Computed values

GGA-PBEsol predicts that MgSn5Te6 (C2/m) (remark: doubtful: the gap is so narrow that the bands may be inverted) has a hole conductivity effective mass (directional harmonic mean) of 0.142 m_0.
GGA-PBEsol predicts that Na₂PbBr₄ (sodium lead bromide) (Cmmm, #65) has a hole conductivity effective mass (directional harmonic mean) of 1.282 m_0, a VRH shear modulus G of 7.55 GPa, a modulus of elasticity (Hill average) of 18.93 GPa, a VRH Poisson's ratio of 0.254 and an aggregate compressional wave velocity V_P of 2.284 km/s.
rSCAN gives CsRbCaBr4 (I4mm) a hole conductivity effective mass (directional harmonic mean) of 2.306 m_0.
r2SCAN+D3(BJ) gives As2 H2 O6 Ti1 (P3̄, #147) a hole conductivity effective mass (directional harmonic mean) of 1.129 m_0, a VRH shear modulus G of 32.63 GPa, a modulus of elasticity (Hill average) of 74.78 GPa, an elastic modulus C11 of 113.5 GPa and an elastic modulus C12 of -4.81 GPa.
r2SCAN+D3(BJ) predicts that Nb2Re2S7Te (Pm) (+0.5% uniaxial strain along [010]) has a hole conductivity effective mass (directional harmonic mean) of 1.004 m_0, a strain energy per atom of 0.296 meV atom⁻¹ and a tension-positive uniaxial stress of 0.977 GPa.
r²SCAN predicts that B1 In1 N2 (P3m1, #156) has a hole conductivity effective mass (directional harmonic mean) of 0.427 m_0.
r²SCAN gives Be₂Cd₃Te₅ (beryllium cadmium telluride) (I4̄m2, #119) a hole conductivity effective mass (directional harmonic mean) of 0.268 m_0.
r²SCAN predicts that Ca1 H4 Mg3 N4 (P2, #3) (remark: doubtful) has a hole conductivity effective mass (directional harmonic mean) of 1.810 m_0.
HLE16 gives Hf1 S3 Se3 Zr2 (Cm, #8) (+0.8% biaxial strain in the (001) plane) a hole conductivity effective mass (directional harmonic mean) of 0.991 m_0.
LDA gives C₄H₆ (C2/m, #12) (remark: doubtful) a hole conductivity effective mass (directional harmonic mean) of 1.026 m_0.
HSE gives C₃H₆MoN₂O₆ (P2₁/m, #11) (at 1.5 GPa) (remark: doubtful) a hole conductivity effective mass (directional harmonic mean) of 4.197 m_0.
WC predicts that N1 O1 Sb1 (Cc, #9) has a hole conductivity effective mass (directional harmonic mean) of 2.784 m_0.
GGA-PBEsol predicts that LiYPdSi (F-43m) has a hole conductivity effective mass (directional harmonic mean) of 0.279 m_0, a VRH shear modulus G of 44.14 GPa, a modulus of elasticity (Hill average) of 116.0 GPa, an elastic modulus C11 of 149.4 GPa and an elastic modulus C12 of 81.22 GPa.
LDA predicts that InPO (C2/m) (remark: doubtful) has a hole conductivity effective mass (directional harmonic mean) of 0.565 m_0.
r²SCAN gives Ca₃Sn₂PbSe₆ (calcium tin lead selenide) (C2/m, #12) (remark: doubtful: the gap is so narrow that the bands may be inverted) a hole conductivity effective mass (directional harmonic mean) of 0.051 m_0.
r2SCAN+D3(BJ)-ATM gives C₂₄H₁₆S₂ (P2₁/c, #14) (at 1.5 GPa) a hole conductivity effective mass (directional harmonic mean) of 2.407 m_0.
MS-PBEl predicts that Pb4ZnS2Se3 (R-3m) has a hole conductivity effective mass (directional harmonic mean) of 0.139 m_0.
GAM predicts that Ba2 O6 P1 Sb1 (Fm3̄m, #225) has a hole conductivity effective mass (directional harmonic mean) of 0.992 m_0, a VRH shear modulus G of 57.41 GPa, a modulus of elasticity (Hill average) of 150.1 GPa, a VRH Poisson's ratio of 0.307 and an aggregate compressional wave velocity V_P of 5.695 km/s.
GGA-PBEsol predicts that As2 Ba3 P1 (P6̄2m, #189) has a hole conductivity effective mass (directional harmonic mean) of 0.656 m_0, a VRH shear modulus G of 17.78 GPa, a modulus of elasticity (Hill average) of 46.23 GPa, an elastic modulus C11 of 58.14 GPa and an elastic modulus C12 of 29.88 GPa.
r2SCAN+D3(BJ) gives C₄H₁₀N₂O₄ (P2₁/c, #14) (remark: doubtful) a hole conductivity effective mass (directional harmonic mean) of 3.138 m_0.
GLLB-SC predicts that BaBiSe2F (P4/nmm) (+1.5% uniaxial strain along [110], other dimensions held) has a hole conductivity effective mass (directional harmonic mean) of 0.328 m_0.
r²SCAN predicts that Ne (Fm3̄m, #225) (remark: doubtful) has a hole conductivity effective mass (directional harmonic mean) of 6.113 m_0.
rVV10 gives a nanosheet of Bi3 S4 Sb3 Te5 (P1, #1) (1 layer) a hole conductivity effective mass (directional harmonic mean) of 0.359 m_0.
r²SCAN predicts that K₂Ag₂TiS₄ (potassium silver titanium sulfide) (P1, #1) (remark: doubtful) has a hole conductivity effective mass (directional harmonic mean) of 1.293 m_0.
r2SCAN+D3(BJ) gives C5H4Br2OS2 (C2/c) (at 2 GPa) a hole conductivity effective mass (directional harmonic mean) of 0.863 m_0.
r2SCAN+D3(BJ)-ATM predicts that ordered ZrIBr₀.₇₅Cl₀.₂₅ (P1, #1) has a hole conductivity effective mass (directional harmonic mean) of 0.990 m_0 and an energy of mixing ΔE_mix (reference states: ZrICl and ZrIBr, both in space group Cm) of 1.272 meV atom⁻¹.
GGA-PBEsol gives K₂LiAs (potassium lithium arsenide) (R3m, #160) (remark: doubtful: the gap is so narrow that the bands may be inverted) a hole conductivity effective mass (directional harmonic mean) of 0.209 m_0.
r²SCAN predicts that Be₂PdO₄ (beryllium palladium oxide) (Cmmm, #65) has a hole conductivity effective mass (directional harmonic mean) of 2.002 m_0.
OFR2 gives C₃H₅ClN₂O (P2₁/c, #14) (remark: doubtful) a hole conductivity effective mass (directional harmonic mean) of 4.966 m_0.
LDA predicts that ordered Mg₀.₈Zn₀.₂Se₀.₂Te₀.₈ (Cm, #8) (+2.25% biaxial strain in the (001) plane, other dimensions held) (remark: doubtful) has a hole conductivity effective mass (directional harmonic mean) of 0.368 m_0.
rMGGAC predicts that SrCa2As2 (P-3m1) (remark: doubtful: the run may have ended in a false, metastable or unconverged electronic or spin state) has a hole conductivity effective mass (directional harmonic mean) of 0.673 m_0.
GGA-PBEsol gives NaLi2LaBi2 (P-3m1) (remark: doubtful: the gap is so narrow that the bands may be inverted) a hole conductivity effective mass (directional harmonic mean) of 0.270 m_0.